First-principles data

crystal  space group  system  functional  remark  result
Tl2OsI2Br4  C2/m  -  r2SCAN+rVV10  -  energy above hull 18 meV/atom; cohesive energy 2.95 eV/atom; density 6.86 g/cm³; formation energy with spin-orbit coupling -0.462 eV/atom
Y3O3S  #148  -  r2SCAN  -  mean Bader basin volume (Y) 14.7 Å³; mean Bader basin volume (O) 14.8 Å³; mean Bader basin volume (S) 27.6 Å³
Ti3InN(100)/Co2FeGa(100)  -  -  r2SCAN+rVV10  -  work of separation 5.95 J/m²; shortest distance across 1.97 Å; contact potential -0.61 eV
Sc2W2BC2  #1  +1.6% biaxial (001) strain at constant perpendicular cell length  HSE06  -  computed band gap 0.00 eV
Sr4GeTeBr2  #10  -  r2SCAN+rVV10  -  electron density of states mass 0.50 m_e; effective density of conduction states at 300 K 8.8e+18 per cm³; distance to the next conduction band 0.03 eV; hole mass 0.74 m_e; hole density of states mass 1.9 m_e; effective density of valence states at 300 K 6.8e+19 per cm³
Lu5Ge3O  #193  -  r2SCAN  -  energy of formation -1.45 eV per atom
Sr2Pd2Zn3  #12  -  r2SCAN  -  permittivity at 633 nm (ε1) -10; permittivity at 633 nm (ε2) 8.9
ZrNi3Ga2  #194  -  r2SCAN  -  states at the Fermi level per eV per atom of its element (Zr 4d) 0.76; states at the Fermi level per eV per atom of its element (Ni 3d) 0.50; states at the Fermi level per eV per atom of its element (Ga 4s) 0.036; states at the Fermi level per eV per atom of its element (Ga 4p) 0.30
Mg2Ru5GaB2  #26  -  r2SCAN  -  log moment slope with log volume 6.58; hydrostatic bulk modulus 196 GPa
SrZnOS  #63  -  HSE06  -  computed least direct gap 3.63 eV; computed band gap with spin-orbit coupling 3.63 eV
ordered Cd0.75Zn0.25S  #160  (11-20)-oriented surface, 10.1 Å thick film  PBEsol  -  surface ionization energy 5.97 eV
HoGa3  Pm-3m  -  r2SCAN  -  plasma frequency 7.24 eV; rms Fermi velocity 9.39 ×10⁵ m/s; resistivity times mean free path 9.53 ×10⁻¹⁶ Ω m²
RaTe  #225  -  r2SCAN+rVV10  -  volume 46.9 Å³ per atom
BaCuInS3  #63  -  r2SCAN  -  energy above hull 46 meV/atom; cohesive energy 4.07 eV/atom; density 5.13 g/cm³
AgIn3As2S2  #115  -  r2SCAN  -  bulk modulus 58 GPa
ScNi2Ga  #194  -  r2SCAN  -  energy of formation -0.57 eV per atom
CrB(010)/GaAs(100)  -  -  r2SCAN+rVV10  -  shortest distance across 2.20 Å; interface dipole -1.31 eV
SrSnTa2O7  #119  -  r2SCAN + spin-orbit coupling  The undoped crystal's own electrons and holes change the coefficient by 10 μV/K or more up to 10¹⁸ per cm³ at 600 K and up to 10¹⁹ at 900 K, and the second set's often at heavier doping and lower temperature too. Those values, of which some even have their sign reversed, hang on the gap, and on giving electrons and holes the same relaxation time. r2SCAN usually makes a gap too narrow. HSE06 gives these bands a gap of 1.33 eV  undoped conductivity over relaxation time (600 K) 0.0068 ×10¹⁸ per Ω m s; undoped conductivity over relaxation time (900 K) 0.11 ×10¹⁸ per Ω m s
ZrV6P4  #187  -  r2SCAN  -  computed band gap 0.00 eV
zincblende ZnTe  -  vacancy–Cl complex (V(Te)–Cl(Te))  HSE06  the host may rearrange around Cl_Te–v_Te(+1); Cl_Te–v_Te(0) can rearrange into a lower defect; the host may rearrange around Cl_Te–v_Te(0)  metastable transition level above valence band (+1/0) 1.67 eV; metastable transition level below conduction band (+1/0) 0.57 eV
Ba6In2O  #14  -  r2SCAN  the magnetic order is undecided  largest atomic moment 0.03 μB; magnetisation 0.02 T; size of the spin polarisation at Fermi level 18 %
Zr2WPt  #123  -  r2SCAN  -  absorption of a small sphere in water (400 to 700 nm) 12 μm²/μm³; absorption of a small sphere in water (700 to 1350 nm) 4.4 μm²/μm³
GaSiP3  Pnma  -  r2SCAN  -  permittivity at 633 nm (ε1) 23; permittivity at 633 nm (ε2) 7.1
RuIrZn6  Pmm2  -  r2SCAN  -  reflectance (450 nm) 51 %; reflectance (550 nm) 57 %; reflectance (633 nm) 58 %; reflectance (650 nm) 58 %
ordered RbLiSe0.5S0.5  #99  -  r2SCAN+rVV10 shifted to the HSE06 gap  -  refractive index at long wavelengths 1.95; electronic permittivity 3.81; refractive index at 589 nm 2.02; birefringence at long wavelengths 0.008; birefringence at 589 nm 0.010; Abbe number 18
BaVOF4  #43  (010)-oriented surface, F-terminated, with OF beneath  r2SCAN+U  -  surface energy 0.27 J/m²
Zr3GaN  Cmcm  -  r2SCAN  -  unscreened plasma energy of free electrons 3.84 eV; least unscreened plasma energy over polarisations 2.22 eV; lowest plasmon 16.23 eV; sunlight absorbed by an opaque piece 48 %; daylight through a 10 nm film 28 %; width of hyperbolic range 0.00 eV
BeZn4Se3Te2  Imm2  -0.5% uniaxial strain along [010]  PBEsol  -  volume 23.3 Å³ per atom
Sr2BiCoO6  I4/m  -  r2SCAN+U and HSE06  has imaginary modes  electronic permittivity 5.45; refractive index 2.33; birefringence 0.187; reflectance below the gap 0.160; electronic polarisability 18.8 Å³ per formula unit; highest polar longitudinal frequency 710 cm-1
Ga4N2PSb  #38  -  r2SCAN  -  computed band gap 0.00 eV
ZnInP  #166  -  r2SCAN  -  width of hyperbolic range 0.18 eV; mean interband ε2 from 800 to 2500 nm 8.9
ZnIn2Ga9  #123  -  r2SCAN  -  electrons per atom (filled shells, Zn 3d) 9.9; band centre from the Fermi level (filled shells, Zn 3d) -7.89 eV; electrons per atom (filled shells, In 5s) 1.2; band centre from the Fermi level (filled shells, In 5s) -4.45 eV; electrons per atom (filled shells, In 5p) 1.6; band centre from the Fermi level (filled shells, In 5p) -3.82 eV